{"formula": "In1 Ni1 O6 Te1", "sg": "No. 102", "case": "at a temperature of 600 K", "xc": "r²SCAN+U", "frequency at which the normalised accumulated lattice thermal conductivity reaches 50% [cm-1]": 86, "frequency at which the normalised accumulated lattice thermal conductivity reaches 90% [cm-1]": 212}
{"formula": "As1 Ga1 O4", "sg": "No. 14", "xc": "vdW-DF-cx", "remark": "doubtful: it includes the strain energy of another functional's geometry", "E_f [eV atom⁻¹]": -1.40, "expt.": "As1 Ga1 O4 (P3121): formation enthalpy = -240.6 kcal/mol (298 K)"}
{"formula": "Rb2 S4 Se1 Te1", "sg": "No. 1", "xc": "r2SCAN", "conduction-band effective mass [m0]": 0.82}
{"formula": "Ba2 Sb2 Sr1", "sg": "No. 127", "xc": "r²SCAN+rVV10", "ε2 at 0.5 eV excluding the intraband (Drude) term": 8.9, "ε2 at 0.75 eV excluding the intraband (Drude) term": 5.9, "ε2 at 1 eV excluding the intraband (Drude) term": 4.0, "ε2 at 1.25 eV excluding the intraband (Drude) term": 4.8, "ε2 at 1.5 eV excluding the intraband (Drude) term": 4.3, "ε2 at 2 eV excluding the intraband (Drude) term": 6.2}
{"formula": "As2 Se2 Te1", "sg": "No. 166", "case": "holes in the valence band", "xc": "r²SCAN with spin–orbit coupling", "remark": "The undoped crystal's own electrons and holes change the coefficient by 10 μV/K or more up to 10¹⁹ per cm³ at 600 K and up to 10²⁰ at 900 K, and the second set's often at heavier doping and lower temperature too. Those values, of which some even have their sign reversed, hang on the gap, and on giving electrons and holes the same relaxation time. r2SCAN usually makes a gap too narrow. HSE06 gives these bands a gap of 0.52 eV", "absolute Seebeck coefficient S(T = 300 K) at doping level N = 1e+18 cm⁻³ [uV/K]": 516, "absolute Seebeck coefficient S(T = 300 K) at doping level N = 1e+19 cm⁻³ [uV/K]": 325, "absolute Seebeck coefficient S(T = 300 K) at doping level N = 1e+20 cm⁻³ [uV/K]": 154, "absolute Seebeck coefficient S(T = 300 K) at doping level N = 1e+21 cm⁻³ [uV/K]": 56}
{"formula": "Gd1 Mo2 O8 Tl1", "sg": "No. 164", "xc": "r2SCAN", "m* of holes parallel to the (001) plane [m0]": 9.3, "hole effective mass along the c axis [m0]": 0.90}
{"formula": "C1 Ca1 N2", "sg": "No. 166", "case": "electron transport", "xc": "r²SCAN with spin–orbit coupling", "absolute Seebeck coefficient S(T = 900 K) at doping level N = 1e+18 cm⁻³ [uV/K]": -590, "absolute Seebeck coefficient S(T = 900 K) at doping level N = 1e+19 cm⁻³ [uV/K]": -393, "absolute Seebeck coefficient S(T = 900 K) at doping level N = 1e+20 cm⁻³ [uV/K]": -210, "absolute Seebeck coefficient S(T = 900 K) at doping level N = 1e+21 cm⁻³ [uV/K]": -115}
{"formula": "Cr1 Mn1 Nb1 Te4", "sg": "No. 8", "xc": "r2SCAN", "remark": "has imaginary modes; may be too low, without LO-TO splitting", "phonon cut-off frequency ν_max [cm-1]": 229}
{"formula": "Au1 Sb4 U2", "sg": "No. 115", "xc": "r²SCAN+rVV10", "computed band gap including spin-orbit coupling [eV]": 0.00}
{"formula": "Fe1 Li1 O6 Sm2", "sg": "No. 14", "xc": "Boltzmann equation in r²SCAN", "ratio of coherence conductivity κc to total lattice thermal conductivity κL at 300 K (BTE with the r2SCAN functional) [%]": 8.50, "average phonon linewidth-to-frequency ratio at 300 K from the Boltzmann transport equation with r2SCAN [%]": 2.93}
{"formula": "Ce1 Ge1 Ir1", "sg": "No. 62", "xc": "r2SCAN", "average Ce Bader charge [e]": 1.49, "average Ir Bader charge [e]": -1.34, "average Ge Bader charge [e]": -0.15}
{"formula": "Ag1 Ga1 P2 S6", "sg": "No. 5", "xc": "r2SCAN", "powder d_eff [pm/V]": 4.28, "maximum second-order NLO coefficient d for co-polarized fundamental and SH waves [pm/V]": 8.82, "Miller δ [pm/V]": 0.025}
{"formula": "Hg1 Se2 Zn1", "sg": "No. 122", "xc": "HSE06 with spin–orbit coupling", "relaxation-time-normalized electrical conductivity of the undoped crystal at 600 K [×10¹⁸ per Ω m s]": 0.00046, "relaxation-time-normalized electrical conductivity of the undoped crystal at 900 K [×10¹⁸ per Ω m s]": 0.017}
{"formula": "Ag2 Pd1 Pt1", "sg": "No. 194", "xc": "r2SCAN", "ε1 at 633 nm": -8.1, "imaginary relative permittivity (2nk) at 633 nm": 15}
{"formula": "Al5 As2 P3", "sg": "No. 119", "xc": "PBEsol", "lowest q = 0 optical phonon frequency ν_opt (minus sign if imaginary) [cm-1]": 75.95, "⟨ε∞⟩": 8.766, "mean κ_lat (T = 300 K) [W/(m K)]": 39.15, "lattice thermal conductivity κ⊥ (normal to c) at 300 K [W/(m K)]": 45.87, "orientation-averaged phonon thermal conductivity at 300 K for isotopically pure material [W/(m K)]": 39.15, "mean long-wavelength refractive index": 2.961}
{"formula": "Br6 Na1 Np1 Rb1", "sg": "No. 163", "xc": "r²SCAN+rVV10", "VB effective density of states at 300 K [per cm³]": 8.4e+20, "valence-band separation Ev1 − Ev2 within the VBM spin channel [eV]": 0.00, "energy offset to the valence-band maximum of the other spin channel [eV]": 0.63}